[r2SCAN meta-GGA] Sc₅Mg₂Ir₂Pd (#127): enthalpy of formation = -0.63 eV/atom